Formula, Symmetry, Theory, Result
ordered Si0.25Ge0.75O2, Immm, PBEsol, mean distance from Si to its 6 nearest neighbours 1.809 Å
PtPdCo2Si3Ge, Pm, PBE, mean distance from Si to its 6 nearest neighbours 2.441 Å; mean distance from Ge to its 6 nearest neighbours 2.453 Å